Calculated properties

* CdMg₃Ba₂ (space group R3̄m, rhombohedral): r2SCAN+rVV10 unit cell volume (hexagonal axes) 582.5 Å³, number of atoms in the cell 18
* MoRu12 (space group Im-3): PBEsol unit-cell volume (26 atoms) 362.1 Å³, volume per atom 13.93 Å³
* TaSrB₄ (space group P6/mmm, hexagonal): r2SCAN volume of the conventional unit cell 66.66 Å³, number of formula units Z 1
* Ni₉Na₅O₁₆ (space group P2/m, monoclinic): r2SCAN+U cell volume (Z = 1) 300.6 Å³
* Cs2Ag2ZrSe2S2 (space group C2): r2SCAN+rVV10 conventional cell volume 537.3 Å³, number of atoms in the cell 18, volume per atom 29.85 Å³
* Ga₆PN₅ (space group Cm, monoclinic): MACE-MPA-0 (machine-learned potential) volume of the conventional unit cell (Z = 2) 329.4 Å³
* ReMoS₃Se (space group Pm, monoclinic): rVV10 unit-cell volume 113.9 Å³, number of formula units Z 1
* Pt₂ZrLi (space group Fm3̄m, cubic): PBEsol cell volume 255.2 Å³, number of formula units Z 4
* rhombohedral BaTiO3 (space group R3m): r2SCAN conventional cell volume (hexagonal axes, Z = 3) 195.4 Å³
* Co2NiGe3 (space group Pnma): r2SCAN unit cell volume 313.4 Å³, number of formula units Z 4
* Ni3ZnTa2O9 (space group P3c1): PBE+U unit cell volume 330.6 Å³, number of formula units Z 2, volume per atom 11.02 Å³
* IrYC (space group P4₂/mmc, tetragonal): r2SCAN conventional cell volume (6 atoms) 99.30 Å³, volume per atom 16.55 Å³